{"compound": "KFe(SO4)2 (potassium iron(III) sulfate)", "space_group": "C2/m, monoclinic", "method": "r2SCAN+U", "density [g/cc]": 2.88, "experimental value": "density 2.92 g/cm³ (yavapaiite, calculated from unit cell, X-ray)"}
{"compound": "NiCN2 (nickel carbodiimide)", "space_group": "Pnnm, orthorhombic", "method": "r2SCAN meta-GGA", "density [g/cc]": 4.30, "ΔE vs. competing phases [meV atom⁻¹]": 132, "E_coh [eV/atom]": 5.34}
{"compound": "F2O5Ti3", "space_group": "I-4m2, tetragonal", "method": "vdW-DF3-opt2", "density [g/cc]": 3.53, "ΔE vs. competing phases [meV atom⁻¹]": 34}
{"compound": "Zr2Co11 intermetallic", "space_group": "R-3m, rhombohedral", "method": "DFT (PBE)", "density [g/cc]": 8.33, "ΔE vs. competing phases [meV atom⁻¹]": 145, "E_coh [eV/atom]": 5.23, "electronic density of states at the Fermi level N(EF) [per eV per atom]": 1.44}
{"compound": "PrAlSi", "space_group": "I41md", "method": "r2SCAN meta-GGA", "density [g/cc]": 4.90, "ΔE vs. competing phases [meV atom⁻¹]": -67, "electronic density of states at the Fermi level N(EF) [per eV per atom]": 0.06}
{"compound": "CuFeGeO4", "space_group": "Imma, orthorhombic", "method": "r2SCAN+rVV10", "density [g/cc]": 5.86, "ΔE vs. competing phases [meV atom⁻¹]": 111, "E_coh [eV/atom]": 4.94, "electronic density of states at the Fermi level N(EF) [per eV per atom]": 0.36}
{"compound": "CI2Lu2", "space_group": "R-3m, rhombohedral", "method": "r2SCAN+D4", "density [g/cc]": 7.99, "ΔE vs. competing phases [meV atom⁻¹]": -52}
{"compound": "C2H4O3Se", "space_group": "P-1, triclinic", "method": "r2SCAN+rVV10", "density [g/cc]": 2.50, "E_coh [eV/atom]": 4.04}
{"compound": "HAsO2 (metaarsenous acid)", "space_group": "Pna2_1, orthorhombic", "method": "r2SCAN+D4", "density [g/cc]": 3.55, "ΔE vs. competing phases [meV atom⁻¹]": 15}
{"compound": "yttrium scandium selenide YScSe3", "space_group": "Fddd, orthorhombic", "method": "r2SCAN+rVV10", "density [g/cc]": 4.65, "ΔE vs. competing phases [meV atom⁻¹]": 0, "E_coh [eV/atom]": 5.42}
{"compound": "L11 CuNi", "method": "DFT (PBEsol)", "density [g/cc]": 9.423, "mean nearest-neighbour distance [angstrom]": 2.472, "lattice parameter along the a axis [angstrom]": 2.472, "lattice parameter c [angstrom]": 12.21, "average distance from the Ni site to its 12 nearest neighbors [angstrom]": 2.479}
{"compound": "titanium chloride Ti5Cl4", "space_group": "P3m1, trigonal", "method": "r2SCAN+D4", "density [g/cc]": 3.75, "ΔE vs. competing phases [meV atom⁻¹]": 34, "electronic density of states at the Fermi level N(EF) [per eV per atom]": 0.30}
{"compound": "strontium iron scandium oxide SrFeScO4", "space_group": "R3m, rhombohedral", "method": "r2SCAN+U", "density [g/cc]": 4.24, "ΔE vs. competing phases [meV atom⁻¹]": 169}
{"compound": "Li5CuTe3", "space_group": "Imm2", "method": "r2SCAN meta-GGA", "density [g/cc]": 4.05, "ΔE vs. competing phases [meV atom⁻¹]": 37, "E_coh [eV/atom]": 3.04}
{"compound": "Cs2Hg3I8·H2O", "space_group": "Cm, monoclinic", "method": "r2SCAN+rVV10", "density [g/cc]": 5.41, "ΔE vs. competing phases [meV atom⁻¹]": -4, "E_coh [eV/atom]": 2.29}
{"compound": "ClGaS", "space_group": "Pnma, orthorhombic", "method": "r2SCAN+rVV10", "density [g/cc]": 3.16, "ΔE vs. competing phases [meV atom⁻¹]": 30, "E_coh [eV/atom]": 3.53}